Computed values

With r2SCAN with spin–orbit coupling, we obtain for CuScS<sub>2</sub> [P3m1, #156] a valence spin splitting of 0.00 meV, a conduction spin splitting of 0.00 meV and a conduction spin splitting coefficient α of 0.05 eV Å.
Calculations on Ba<sub>4</sub>NpTa<sub>3</sub>O<sub>12</sub> [Im-3m, #229] with r²SCAN yield a formation energy of -3.2 eV per atom.
Calculations on TiZrSe4 [P-3m1] with rVV10 (remark: without LO-TO splitting) yield a highest zone-center phonon frequency of 265 cm⁻¹.
With r²SCAN, we obtain for the (114) facet of VMo [Imma, #74] a surface energy of 3.2 J/m².
Calculations on LaPd<sub>6</sub>Pt<sub>6</sub> [Immm, #71] with r²SCAN yield a resistivity times mean free path along worst axis of 13.5 ×10⁻¹⁶ Ω m².
Calculations on C<sub>9</sub>H<sub>13</sub>ClCuN<sub>2</sub>O<sub>3</sub> [P2<sub>1</sub>, #4] with r2SCAN+rVV10 yield an electrons per atom (filled shells, N 2p) of 3.7, a band centre from the valence band top (filled shells, N 2p) of -4.83 eV, an electrons per atom (filled shells, H 1s) of 0.6, a band centre from the valence band top (filled shells, H 1s) of -6.26 eV, an electrons per atom (filled shells, Cu 3d) of 9.3 and a band centre from the valence band top (filled shells, Cu 3d) of -2.27 eV.
Calculations on AgAu2Zn6 [C2/m] with r²SCAN yield a resistivity times mean free path along worst axis of 11.8 ×10⁻¹⁶ Ω m².
Calculations on a S<sub>F</sub> center in Ba<sub>3</sub>Al<sub>2</sub>F<sub>12</sub> [Pnnm, #58] (Wyckoff position 4g (0.04, 0.86, 0)) with r2SCAN with HSE06 band edges (remark: further charges may be stable) yield a unpaired electrons (charge +3) of 0.00, a unpaired electrons (charge +2) of 1, a unpaired electrons (charge +1) of 0.00, a unpaired electrons (charge 0) of 1 and a unpaired electrons (charge -1) of 0.00.
Calculations on conduction electrons in Ba<sub>2</sub>InO<sub>3</sub>Cl [P4/nmm, #129] with HSE06 with spin–orbit coupling yield a Seebeck coefficient at 600 K (doping 1e+18 per cm³) of -466 μV/K, a Seebeck coefficient at 600 K (doping 1e+19 per cm³) of -272 μV/K and a Seebeck coefficient at 600 K (doping 1e+20 per cm³) of -113 μV/K.
With r²SCAN, we obtain for In<sub>5</sub>AlP<sub>4</sub>Sb<sub>2</sub> [P3m1, #156] a lowest optical phonon at the zone centre (negative if imaginary) of 26.51 cm⁻¹.
With PBEsol, we obtain for MgLaPd<sub>2</sub> [R-3m, #166] an elastic constant C13 of 58.30 GPa, an elastic constant C33 of 101.2 GPa, an elastic constant C44 of 30.66 GPa, a Poisson's ratio (Hill average) of 0.327, a longitudinal speed of sound in a polycrystal of 3.959 km/s and a transverse speed of sound in a polycrystal of 2.008 km/s.
Calculations on a Zr<sub>Sc</sub> center in BiScO<sub>4</sub> [Cmmm, #65] with HSE06 (remark: further charges may be stable) yield a transition level above valence band (+1/0) of 1.74 eV and a transition level below conduction band (+1/0) of 0.01 eV.
Calculations on MoNi<sub>3</sub> [P6<sub>3</sub>/mmc, #194] with BEEF-vdW yield a lowest optical phonon at the zone centre (negative if imaginary) of 119.5 cm⁻¹.
With r2SCAN+rVV10, we obtain for C<sub>24</sub>H<sub>26</sub>N<sub>4</sub> [P-1, #2] an energy above hull of 234 meV/atom, a cohesive energy of 4.86 eV/atom and a density of 1.27 g/cm³.
Calculations on Cu2RhCl6 [No. 148] with PBEsol yield a density of states within about 0.2 eV of the Fermi level of 0.860 states/eV per atom, a spin polarisation near the Fermi level of -75.45 % and a largest spin moment on one atom of 0.226 μB.
Calculations on IrGeP [Pmn2<sub>1</sub>, #31] with HSE06 with spin–orbit coupling yield a undoped Seebeck coefficient (c, 300 K) of 773 μV/K, a undoped Seebeck coefficient (c, 600 K) of 498 μV/K and a undoped Seebeck coefficient (c, 900 K) of 422 μV/K.